Computed values

La2Pt4Zn3Ga in P-4m2
functional: r2SCAN
closest Pt–Zn contact distance: 2.51 Å
closest Pt–Ga contact distance: 2.55 Å
closest La–Zn contact distance: 3.26 Å

YB6 (110) on CaGa2As2 (11-20)
functional: r²SCAN+rVV10
shortest film–substrate distance: 2.05 Å
interface dipole potential step ΔV: 1.68 eV

C8HCsN4O2 in P-1, hole carriers
functional: r²SCAN + SOC
maximum S²σ/τ at room temperature: 9.8 ×10¹⁰ W/(m K² s)
maximum S²σ/τ at 600 K: 16 ×10¹⁰ W/(m K² s)
maximum S²σ/τ at 900 K: 17 ×10¹⁰ W/(m K² s)

Bi4SiSe7 in P-3m1
functional: HSE06 + SOC
undoped conductivity σ divided by scattering time τ at room temperature: 0.011 ×10¹⁸ per Ω m s
undoped conductivity σ divided by scattering time τ at 600 K: 0.41 ×10¹⁸ per Ω m s
undoped conductivity σ divided by scattering time τ at 900 K: 1.5 ×10¹⁸ per Ω m s

CaTiPt in P4/nmm
functional: r2SCAN
remark: metallic, and in good metals electrons carry most of the heat
B/G ratio: 2.55
longitudinal speed of sound: 4.07 km s⁻¹
transverse elastic wave velocity vt: 2.06 km s⁻¹
average elastic wave velocity vm: 2.31 km s⁻¹
θ_Debye: 243 K
minimal lattice thermal conductivity (k_min): 0.57 W/mK

In2Al4P3As3 in P3m1
functional: r2SCAN
hole effective mass mh* harmonically averaged over directions: 0.326 m0

C14H28CuN2O12S2 in P-1
functional: r²SCAN+rVV10
effective valence band density of states (300 K): 4.1e+20 cm⁻³
energy separation to the next valence band of the same spin: 0.01 eV
magnitude of the VBM offset between spin channels: 0.01 eV

BaAg2Sn in R-3m
functional: r2SCAN
remark: metallic, and in good metals electrons carry most of the heat
Wiedemann–Franz estimate of κe at room temperature: 22 W/mK
B/G ratio: 2.01
longitudinal speed of sound: 3.19 km s⁻¹
transverse elastic wave velocity vt: 1.75 km s⁻¹
average elastic wave velocity vm: 1.95 km s⁻¹
θ_Debye: 190 K
minimal lattice thermal conductivity (k_min): 0.40 W/mK